Computed values

r²SCAN + SOC predicts that CuZn3InS5 in P1 (remark: The undoped crystal's own electrons and holes change the coefficient by 10 μV/K or more up to 10¹⁸ per cm³ at 900 K, and the second set's often at heavier doping and lower temperature too. Those values hang on the gap, and on giving electrons and holes the same relaxation time. r2SCAN usually makes a gap too narrow. HSE06 gives these bands a gap of 2.18 eV) has an intrinsic Seebeck coefficient at 900 K of -650 uV/K.

HSE06 + SOC gives SrCaGaGeN in P2_1/m an intrinsic Seebeck coefficient at 300 K of 414 uV/K, an intrinsic Seebeck coefficient at 600 K of 228 uV/K and an intrinsic Seebeck coefficient at 900 K of 174 uV/K.

r²SCAN + SOC gives Ba2ZnSb2 in Ibam (remark: The undoped crystal's own electrons and holes change the coefficient by 10 μV/K or more up to 10¹⁹ per cm³ at 600 K and up to 10¹⁹ at 900 K, and the second set's often at heavier doping and lower temperature too. Those values hang on the gap, and on giving electrons and holes the same relaxation time. r2SCAN usually makes a gap too narrow. HSE06 gives these bands a gap of 0.58 eV) an intrinsic Seebeck coefficient along the c axis at 300 K of 252 uV/K, an intrinsic Seebeck coefficient along the c axis at 600 K of 177 uV/K and an intrinsic Seebeck coefficient along the c axis at 900 K of 124 uV/K.

r²SCAN + SOC predicts that Ba3NF3 in P2_1/m (remark: The undoped crystal's own electrons and holes change the coefficient by 10 μV/K or more up to 10¹⁸ per cm³ at 900 K, and the second set's often at heavier doping and lower temperature too. Those values hang on the gap, and on giving electrons and holes the same relaxation time. r2SCAN usually makes a gap too narrow. HSE06 gives these bands a gap of 2.27 eV) has a Seebeck coefficient along the maximum-conductivity direction at zero doping and T = 900 K of -905 uV/K, an intrinsic Seebeck coefficient along the second most conductive axis at 900 K of -493 uV/K and a thermoelectric power of the undoped crystal along its least conducting principal axis at 900 K of -1006 uV/K.

r²SCAN + SOC gives Ni3Ti-type HfPd3 (remark: The undoped crystal's own electrons and holes change the coefficient by 10 μV/K or more up to 10²¹ per cm³ at 300 K, up to 10²¹ at 600 K and up to 10²¹ at 900 K, and the second set's often at heavier doping and lower temperature too. Those values hang on the overlap, and on giving electrons and holes the same relaxation time. HSE06 gives these bands no gap) an intrinsic Seebeck coefficient at 300 K of 2 uV/K, an intrinsic Seebeck coefficient at 600 K of 4 uV/K and an intrinsic Seebeck coefficient at 900 K of 7 uV/K.

r²SCAN + SOC predicts that full-Heusler YPd2Bi (remark: The undoped crystal's own electrons and holes change the coefficient by 10 μV/K or more up to 10²¹ per cm³ at 300 K, up to 10²¹ at 600 K and up to 10²¹ at 900 K, and the second set's often at heavier doping and lower temperature too. Those values hang on the overlap, and on giving electrons and holes the same relaxation time. HSE06 gives these bands no gap) has an intrinsic Seebeck coefficient at 300 K of 4 uV/K, an intrinsic Seebeck coefficient at 600 K of 4 uV/K and an intrinsic Seebeck coefficient at 900 K of 2 uV/K.

r²SCAN + SOC predicts that CuBeGaSe3 in Cm (remark: The undoped crystal's own electrons and holes change the coefficient by 10 μV/K or more up to 10¹⁸ per cm³ at 900 K, and the second set's often at heavier doping and lower temperature too. Those values hang on the gap, and on giving electrons and holes the same relaxation time. r2SCAN usually makes a gap too narrow. HSE06 gives these bands a gap of 1.78 eV) has a Seebeck coefficient along the maximum-conductivity direction at zero doping and T = 600 K of -234 uV/K, a Seebeck coefficient along the maximum-conductivity direction at zero doping and T = 900 K of -175 uV/K, an intrinsic Seebeck coefficient along the second most conductive axis at 600 K of -732 uV/K, an intrinsic Seebeck coefficient along the second most conductive axis at 900 K of -524 uV/K, a thermoelectric power of the undoped crystal along its least conducting principal axis at 600 K of -868 uV/K and a thermoelectric power of the undoped crystal along its least conducting principal axis at 900 K of -616 uV/K.

HSE06 + SOC predicts that Hf2Pt2AlSb in I-42d has a thermopower S (undoped, a direction, 600 K) of -206 uV/K, a thermopower S (undoped, a direction, 900 K) of -208 uV/K, an intrinsic Seebeck coefficient along the c axis at 600 K of -152 uV/K and an intrinsic Seebeck coefficient along the c axis at 900 K of -154 uV/K.

r²SCAN + SOC predicts that AgGaTeS in Cc (remark: The undoped crystal's own electrons and holes change the coefficient by 10 μV/K or more up to 10¹⁸ per cm³ at 900 K, and the second set's often at heavier doping and lower temperature too. Those values hang on the gap, and on giving electrons and holes the same relaxation time. r2SCAN usually makes a gap too narrow. HSE06 gives these bands a gap of 1.58 eV) has an intrinsic Seebeck coefficient at 600 K of -574 uV/K and an intrinsic Seebeck coefficient at 900 K of -446 uV/K.

HSE06 + SOC gives LiBa2Si3 in Fddd a thermopower S (undoped, a direction, 300 K) of -518 uV/K, a thermopower S (undoped, a direction, 600 K) of -217 uV/K, a thermopower S (undoped, a direction, 900 K) of -148 uV/K, a Sb (undoped, 300 K) of -292 uV/K, a Sb (undoped, 600 K) of -117 uV/K and a Sb (undoped, 900 K) of -63 uV/K.

r²SCAN + SOC gives TaRuP in Pnma (remark: The undoped crystal's own electrons and holes change the coefficient by 10 μV/K or more up to 10²¹ per cm³ at 300 K, up to 10²¹ at 600 K and up to 10²¹ at 900 K, and the second set's often at heavier doping and lower temperature too. Those values, of which some even have their sign reversed, hang on the overlap, and on giving electrons and holes the same relaxation time. r2SCAN can close a real gap. HSE06 gives these bands no gap) a thermopower S (undoped, a direction, 300 K) of -13 uV/K, a thermopower S (undoped, a direction, 600 K) of -24 uV/K, a thermopower S (undoped, a direction, 900 K) of -28 uV/K, a Sb (undoped, 300 K) of 4 uV/K, a Sb (undoped, 600 K) of 5 uV/K and a Sb (undoped, 900 K) of 2 uV/K.

HSE06 + SOC gives TlPt2Se3 in P-3m1 an intrinsic Seebeck coefficient at 600 K of 29 uV/K and an intrinsic Seebeck coefficient at 900 K of 32 uV/K.

r²SCAN + SOC gives Cu3Mg2SbO6 in R-3c (remark: The undoped crystal's own electrons and holes change the coefficient by 10 μV/K or more up to 10¹⁸ per cm³ at 900 K, and the second set's often at heavier doping and lower temperature too. Those values hang on the gap, and on giving electrons and holes the same relaxation time. r2SCAN usually makes a gap too narrow. HSE06 gives these bands a gap of 2.50 eV) a thermopower S (undoped, a direction, 900 K) of -333 uV/K and an intrinsic Seebeck coefficient along the c axis at 900 K of -781 uV/K.

HSE06 + SOC gives Ag2CdSnSeS3 in Cm an intrinsic Seebeck coefficient at 600 K of -633 uV/K and an intrinsic Seebeck coefficient at 900 K of -428 uV/K.

r²SCAN + SOC predicts that BaHfS3 in Pnma has a thermopower S (undoped, a direction, 900 K) of -647 uV/K, a Sb (undoped, 900 K) of -683 uV/K and an intrinsic Seebeck coefficient along the c axis at 900 K of -638 uV/K.

r²SCAN + SOC predicts that Bi3AsTe3 in P2_1/m (remark: The undoped crystal's own electrons and holes change the coefficient by 10 μV/K or more up to 10²⁰ per cm³ at 300 K, up to 10²¹ at 600 K and up to 10²¹ at 900 K, and the second set's often at heavier doping and lower temperature too. Those values, of which some even have their sign reversed, hang on the overlap, and on giving electrons and holes the same relaxation time. r2SCAN can close a real gap. HSE06 gives these bands no gap) has a Seebeck coefficient along the maximum-conductivity direction at zero doping and T = 300 K of -51 uV/K, a Seebeck coefficient along the maximum-conductivity direction at zero doping and T = 600 K of -79 uV/K, a Seebeck coefficient along the maximum-conductivity direction at zero doping and T = 900 K of -89 uV/K, an intrinsic Seebeck coefficient along the second most conductive axis at 300 K of -57 uV/K, an intrinsic Seebeck coefficient along the second most conductive axis at 600 K of -112 uV/K and an intrinsic Seebeck coefficient along the second most conductive axis at 900 K of -129 uV/K.

r²SCAN + SOC predicts that Bi4As2S3 in P-3m1 (remark: The undoped crystal's own electrons and holes change the coefficient by 10 μV/K or more up to 10¹⁹ per cm³ at 300 K, up to 10²⁰ at 600 K and up to 10²⁰ at 900 K, and the second set's often at heavier doping and lower temperature too. Those values hang on the gap, and on giving electrons and holes the same relaxation time. r2SCAN usually makes a gap too narrow. HSE06 gives these bands a gap of 0.10 eV) has an intrinsic Seebeck coefficient at 300 K of 49 uV/K.

r²SCAN + SOC gives CaCu2S2 in P-3m1 an intrinsic Seebeck coefficient at 900 K of -548 uV/K.

HSE06 + SOC predicts that SrPt4As6 in C2/c has an intrinsic Seebeck coefficient at 300 K of -144 uV/K, an intrinsic Seebeck coefficient at 600 K of -69 uV/K and an intrinsic Seebeck coefficient at 900 K of -70 uV/K.

HSE06 + SOC gives mixed-valence perovskite CsAuI3 a thermopower S (undoped, a direction, 600 K) of -38 uV/K, a thermopower S (undoped, a direction, 900 K) of -34 uV/K, an intrinsic Seebeck coefficient along the c axis at 600 K of 754 uV/K and an intrinsic Seebeck coefficient along the c axis at 900 K of 541 uV/K.

r²SCAN + SOC gives Cd5ZnO6 in C2/m (remark: The undoped crystal's own electrons and holes change the coefficient by 10 μV/K or more up to 10¹⁹ per cm³ at 300 K, up to 10²⁰ at 600 K and up to 10²⁰ at 900 K, and the second set's often at heavier doping and lower temperature too. Those values, of which some even have their sign reversed, hang on the gap, and on giving electrons and holes the same relaxation time. r2SCAN usually makes a gap too narrow. HSE06 gives these bands a gap of 1.02 eV) a thermoelectric power of the undoped crystal along its least conducting principal axis at 300 K of -222 uV/K, a thermoelectric power of the undoped crystal along its least conducting principal axis at 600 K of -111 uV/K and a thermoelectric power of the undoped crystal along its least conducting principal axis at 900 K of -86 uV/K.

r²SCAN + SOC predicts that Pt3Ga7 in Im-3m (remark: The undoped crystal's own electrons and holes change the coefficient by 10 μV/K or more up to 10²¹ per cm³ at 300 K, up to 10²¹ at 600 K and up to 10²¹ at 900 K, and the second set's often at heavier doping and lower temperature too. Those values, of which some even have their sign reversed, hang on the overlap, and on giving electrons and holes the same relaxation time. HSE06 gives these bands no gap) has an intrinsic Seebeck coefficient at 300 K of -1 uV/K, an intrinsic Seebeck coefficient at 600 K of -1 uV/K and an intrinsic Seebeck coefficient at 900 K of -1 uV/K.

HSE06 + SOC predicts that Cd2ZnSe3 in Imm2 has an intrinsic Seebeck coefficient at 900 K of -647 uV/K.

r²SCAN + SOC predicts that CuInS2 in Pna2_1 (remark: The undoped crystal's own electrons and holes change the coefficient by 10 μV/K or more up to 10¹⁹ per cm³ at 600 K and up to 10²⁰ at 900 K, and the second set's often at heavier doping and lower temperature too. Those values, of which some even have their sign reversed, hang on the gap, and on giving electrons and holes the same relaxation time. r2SCAN usually makes a gap too narrow. HSE06 gives these bands a gap of 1.21 eV) has an intrinsic Seebeck coefficient along the c axis at 300 K of -574 uV/K, an intrinsic Seebeck coefficient along the c axis at 600 K of -276 uV/K and an intrinsic Seebeck coefficient along the c axis at 900 K of -186 uV/K.